DFT results

HfCoVSi₂ in I4̄m2
functional: DFT (LDA)
remark: another spin order may be lower
magnetic moment: 1.56 μB per formula unit

Co₃CuAl₂ in P4mm
functional: DFT-HSE06
remark: doubtful: the cell isn't fully relaxed; another spin order may be lower
magnetic moment: 5.22 μB per formula unit

Fe₆H in C2/m
functional: DFT-r2SCAN
total magnetization: 15.83 μB per formula unit

LaHf4Mo2 in P4/nmm
functional: DFT-r2SCAN
remark: the magnetic order is undecided
magnetic moment: 0.12 μB per formula unit

CrAmS₃ in Pnma
functional: DFT-r2SCAN
magnetic moment: 9.01 μB/formula unit

Cu2O(SO4) in C2/m
functional: DFT-r2SCAN
net magnetic moment: 0.00 μB per formula unit

Sr₅Ga₃ in I4/mcm
functional: DFT-r2SCAN
total spin moment: 0.53 μB/formula unit

In₃Pb in R3̄m
functional: DFT-r2SCAN
total spin moment per formula unit: 0.00 μB

CsAlTi₂O₆ in R3m
functional: DFT-r2SCAN
magnetic moment per formula unit: 0.00 μB

Zr₉Co₇In₁₄ in Fm3̄m
functional: DFT-PBE
net moment: 1.83 μB/formula unit

FeCoNi₃Pt₃ in C2/m
functional: GAM
remark: another spin order may be lower
net moment per formula unit: 8.97 μB

Sb₃AsO₆ in P1̄
functional: DFT-r2SCAN
net magnetic moment: 0.00 μB/formula unit